Within r2SCAN+rVV10, AgBiSe2 (space group Fdd2, no. 43) is found to have an elastic constant C44 of 15.2 GPa, an elastic constant C55 of 15.8 GPa and an elastic constant C66 of 16.0 GPa.
Within DFT-r2SCAN, CeCoSnH2 (space group P63/mmc, no. 194) is found to have a 5s orbital population per Sn atom (occupied states) of 1.4, a DOS-weighted average of E − E_F over occupied Sn 5s states of -7.43 eV, a 5p orbital population per Sn atom (occupied states) of 2.7, a DOS-weighted average of E − E_F over occupied Sn 5p states of -2.30 eV, a 1s orbital population per H atom (occupied states) of 1.1 and a DOS-weighted average of E − E_F over occupied H 1s states of -5.15 eV.